pyrite-type MgSe<sub>2</sub> (space group No. 205)
functional: G₀W₀@r2SCAN (with r2SCAN's spin-orbit coupling added)
calculated least direct gap by G0W0 with spin-orbit coupling: 3.39 eV
calculated excess of the least direct gap over the band gap by G0W0 with spin-orbit coupling: 0.16 eV

CoGa2GeO6 (space group C2/c)
functional: r2SCAN+U
volume: 10.5 Å³/atom

CmO<sub>2</sub> (space group No. 225)
functional: r²SCAN
electrons per atom (filled shells, Cm 6d): 1.3
band centre from the Fermi level (filled shells, Cm 6d): -3.57 eV
electrons per atom (filled shells, Cm 5f): 6.9
band centre from the Fermi level (filled shells, Cm 5f): -1.95 eV
electrons per atom (filled shells, O 2p): 4.7
band centre from the Fermi level (filled shells, O 2p): -2.78 eV

La<sub>3</sub>NSe<sub>2</sub> (space group No. 15)
functional: r2SCAN+rVV10
plasma frequency: 3.77 eV
rms Fermi velocity: 5.61 ×10⁵ m/s
resistivity times mean free path: 20.3 ×10⁻¹⁶ Ω m²
lowest plasma frequency: 2.52 eV
highest plasma frequency: 4.53 eV
resistivity times mean free path along best axis: 15.4 ×10⁻¹⁶ Ω m²

ilmenite-type TiSnO<sub>3</sub>, Eu<sub>Sn</sub> defect
functional: r2SCAN+rVV10 with HSE06 band edges
transition level below conduction band (+1/0): 1.84 eV

YWN<sub>3</sub> (space group No. 61), temperature: 300
functional: Boltzmann equation in PET-MAD, on a structure that the potential relaxed and DFT didn't
share of the lattice thermal conductivity that is tunnelling between modes at 300 K by the Boltzmann equation in a learned potential: 13.00 %
share of the heat-carrying phonons' scattering that is by four-phonon collisions at 300 K by the Boltzmann equation in a learned potential: 5.4 %
free path beyond which half of the heat is carried at 300 K by the Boltzmann equation in a learned potential: 31.8 nm
lattice thermal conductivity along a at 300 K by the Boltzmann equation in a learned potential: 1.84 W/(m K)
lattice thermal conductivity along b at 300 K by the Boltzmann equation in a learned potential: 2.27 W/(m K)
lattice thermal conductivity along c at 300 K by the Boltzmann equation in a learned potential: 5.86 W/(m K)

BaSr<sub>2</sub>Ir (space group No. 63)
functional: r2SCAN+rVV10
volume: 37.8 Å³/atom

HfSn2Te6 (space group P-3m1)
functional: vdW-DF3-opt2
lowest optical phonon at the zone centre (negative if imaginary): 14.03 cm⁻¹

RhNi3 (space group I4/mmm)
functional: MS0
remark: doubtful: it includes the strain energy of another functional's geometry
formation energy: 0.02 eV/atom

Y2Pt6Al (space group C2/m), +1.5% biaxial strain in the (001) plane
functional: r²SCAN
longest distance from Y to its first shell of neighbours: 3.673 Å
strain normal to the (001) plane: -1.591 %

Sr<sub>4</sub>Zn<sub>3</sub>Si<sub>5</sub> (space group No. 187)
functional: r²SCAN
mean Bader basin volume (Sr): 19.7 Å³
mean Bader basin volume (Zn): 20.8 Å³
mean Bader basin volume (Si): 28.5 Å³

YCuP<sub>2</sub> (space group No. 42)
functional: r²SCAN
reflectance (450 nm): 45 %
reflectance (550 nm): 43 %
reflectance (633 nm): 40 %
reflectance (650 nm): 40 %